compound	space group	case	method	remark	result
ZnSnBiSb	R3m	-	r²SCAN+rVV10	-	bismuth electric field gradient (Vzz) 79.8 ×10²¹ V/m²; quadrupole asymmetry parameter for bismuth 0.00; magnitude of e²qQ/h at the Bi site 814 MHz; highest pure quadrupole resonance frequency of bismuth 136 MHz; antimony electric field gradient (Vzz) -15.7 ×10²¹ V/m²; quadrupole asymmetry parameter for antimony 0.00
Ni2RhBi4	C2/m	-	r2SCAN meta-GGA	-	ħω_p (intraband, unscreened) 4.49 eV; minimum unscreened plasma energy over polarizations 3.36 eV; lowest plasmon energy ħω_pl 16.03 eV; plasmonic FOM (−Re ε/Im ε) at 633 nm 0.27; percentage of solar radiation absorbed by an opaque slab 36 %; visible light transmission (VLT) through a 10 nm film 23 %
weberite-type Y3TaO7	#20	-	r2SCAN meta-GGA	signs depend on the cell's orientation	e14 component of the piezoelectric stress tensor -0.12 C m⁻²; e25 component of the piezoelectric stress tensor 0.03 C m⁻²; e36 component of the piezoelectric stress tensor -0.27 C m⁻²
Sr2BiInO6	#14	-	r2SCAN meta-GGA	-	5p orbital population per In atom (occupied states) 0.7; In 5p-band center vs. VBM (occupied states) -2.68 eV; 2p orbital population per O atom (occupied states) 5.1; O 2p-band center vs. VBM (occupied states) -1.36 eV
C12H16OSi	#4	-	r²SCAN+rVV10	-	E_f -0.1 eV/atom
CaNi2Sb2	#129	-	r2SCAN meta-GGA	-	mass density 6.76 g/cm³
HfZn5	#189	-	r2SCAN meta-GGA	-	hafnium electric field gradient (Vzz) 10.3 ×10²¹ V/m²; quadrupole asymmetry parameter for hafnium 0.00; magnitude of e²qQ/h at the Hf site 838 MHz; highest pure quadrupole resonance frequency of hafnium 180 MHz
ordered LiNbSe1.5S0.5	#156	-1.5% uniaxial deformation along [11-20]	HSE06 hybrid DFT	-	frequency of the lowest Γ-point optical mode (negative values denote imaginary frequencies) 47.66 1/cm